{"formula": "orthorhombic iron titanium oxide (FeTi2O5)", "sg": "Cmcm, No. 63", "xc": "r²SCAN+U", "hull distance [meV atom⁻¹]": 2, "D_calc [g/cm3]": 4.14}
{"formula": "monoclinic magnesium manganese oxide (MgMn2O4)", "sg": "Cc, No. 9", "xc": "r²SCAN+U", "hull distance [meV atom⁻¹]": 18, "D_calc [g/cm3]": 4.38}
{"formula": "orthorhombic LiMnGeO4", "sg": "Imma, No. 74", "xc": "r²SCAN+U", "hull distance [meV atom⁻¹]": 0.0, "D_calc [g/cm3]": 4.64}
{"formula": "triclinic C16H12N2O", "sg": "P1, No. 1", "xc": "r²SCAN+rVV10", "hull distance [meV atom⁻¹]": 247, "energy of cohesion [eV atom⁻¹]": 5.28, "D_calc [g/cm3]": 1.29}
{"formula": "monoclinic rubidium lithium cobalt iodide (RbLiCoI4)", "sg": "P2_1/m, No. 11", "xc": "r²SCAN+U+rVV10", "hull distance [meV atom⁻¹]": 31, "D_calc [g/cm3]": 4.22, "ΔH_f (incl. SOC) [eV atom⁻¹]": -0.967}
{"formula": "rhombohedral CaAgTi(PO4)3", "sg": "R3c, No. 161", "xc": "r2SCAN", "hull distance [meV atom⁻¹]": 100, "energy of cohesion [eV atom⁻¹]": 5.34, "D_calc [g/cm3]": 3.36}
{"formula": "Na3BeO3", "sg": "P21/c", "xc": "r2SCAN", "hull distance [meV atom⁻¹]": 57, "energy of cohesion [eV atom⁻¹]": 3.99, "D_calc [g/cm3]": 2.62}
{"formula": "monoclinic strontium indium niobium oxide (Sr2InNbO6)", "sg": "C2/m, No. 12", "xc": "r2SCAN", "hull distance [meV atom⁻¹]": 0.0, "energy of cohesion [eV atom⁻¹]": 5.84, "D_calc [g/cm3]": 5.91}
{"formula": "CsNpGe2Br8", "sg": "R-3", "xc": "r²SCAN+rVV10", "hull distance [meV atom⁻¹]": 75, "energy of cohesion [eV atom⁻¹]": 3.37, "D_calc [g/cm3]": 4.53, "ΔH_f (incl. SOC) [eV atom⁻¹]": -1.211}
{"formula": "KAgHgSe2", "sg": "C2/m", "xc": "r²SCAN+rVV10", "hull distance [meV atom⁻¹]": 37, "energy of cohesion [eV atom⁻¹]": 2.63, "D_calc [g/cm3]": 6.08, "ΔH_f (incl. SOC) [eV atom⁻¹]": -0.587}
{"formula": "monoclinic calcium cadmium bromide (Ca2CdBr6)", "sg": "C2/m, No. 12", "xc": "r²SCAN+rVV10", "hull distance [meV atom⁻¹]": 10, "energy of cohesion [eV atom⁻¹]": 3.50, "D_calc [g/cm3]": 4.00}
{"formula": "monoclinic K6H2ClF3", "sg": "C2/m, No. 12", "xc": "r2SCAN", "hull distance [meV atom⁻¹]": 29, "energy of cohesion [eV atom⁻¹]": 3.05, "D_calc [g/cm3]": 2.06}
{"formula": "Bi17W3O33", "sg": "P1", "xc": "r²SCAN+U", "hull distance [meV atom⁻¹]": 53, "D_calc [g/cm3]": 9.01}
{"formula": "triclinic C17H11N3", "sg": "P-1, No. 2", "xc": "r²SCAN+rVV10", "hull distance [meV atom⁻¹]": 233, "energy of cohesion [eV atom⁻¹]": 5.45, "D_calc [g/cm3]": 1.42}
{"formula": "La2O2(CN2)", "sg": "P63/mmc", "xc": "r2SCAN", "hull distance [meV atom⁻¹]": 0.0, "energy of cohesion [eV atom⁻¹]": 6.72, "D_calc [g/cm3]": 4.99}
{"formula": "hexagonal Y3CuGeSe7", "sg": "P6_3, No. 173", "xc": "r2SCAN", "hull distance [meV atom⁻¹]": 9, "energy of cohesion [eV atom⁻¹]": 4.63, "D_calc [g/cm3]": 5.63, "observed": "density = 5.773 g/cm³ (hexagonal, calculated from X-ray cell)"}
{"formula": "trigonal ordered In0.5Ga0.5F3", "sg": "P-31c, No. 163", "xc": "r2SCAN", "hull distance [meV atom⁻¹]": 7, "energy of cohesion [eV atom⁻¹]": 4.17, "D_calc [g/cm3]": 4.92}
{"formula": "orthorhombic rubidium sodium palladium oxide (RbNa2PdO2)", "sg": "Pnnm, No. 58", "xc": "r2SCAN", "hull distance [meV atom⁻¹]": 86, "energy of cohesion [eV atom⁻¹]": 3.17, "D_calc [g/cm3]": 3.98}
{"formula": "trigonal strontium aluminum zirconium oxide (Sr3Al2ZrO8)", "sg": "P-3m1, No. 164", "xc": "r2SCAN", "hull distance [meV atom⁻¹]": 71, "energy of cohesion [eV atom⁻¹]": 6.24, "D_calc [g/cm3]": 4.56}
{"formula": "tetragonal copper zinc nickel fluoride (CuZnNiF6)", "sg": "P4_2nm, No. 102", "xc": "r²SCAN+U", "hull distance [meV atom⁻¹]": 14, "D_calc [g/cm3]": 4.94}
{"formula": "monoclinic Rb6Sn5I6F10", "sg": "C2/m, No. 12", "xc": "r²SCAN+rVV10", "hull distance [meV atom⁻¹]": 0.0, "energy of cohesion [eV atom⁻¹]": 3.63, "D_calc [g/cm3]": 4.46, "ΔH_f (incl. SOC) [eV atom⁻¹]": -2.139}
{"formula": "monoclinic Cs2P3Se6", "sg": "P2_1/c, No. 14", "xc": "r²SCAN+rVV10", "hull distance [meV atom⁻¹]": 0.0, "energy of cohesion [eV atom⁻¹]": 3.21, "D_calc [g/cm3]": 3.95}
{"formula": "triclinic C10H11CdNO8", "sg": "P-1, No. 2", "xc": "r²SCAN+rVV10", "hull distance [meV atom⁻¹]": 134, "energy of cohesion [eV atom⁻¹]": 4.91, "D_calc [g/cm3]": 2.25}
{"formula": "orthorhombic HgSO4", "sg": "Pmn2_1, No. 31", "xc": "r2SCAN", "hull distance [meV atom⁻¹]": 0.0, "energy of cohesion [eV atom⁻¹]": 3.60, "D_calc [g/cm3]": 6.39, "ΔH_f (incl. SOC) [eV atom⁻¹]": -1.126, "observed": "density = 6.47 g/cm³ (orthorhombic, 298 K), formation enthalpy = -708 kJ/mol (298 K)"}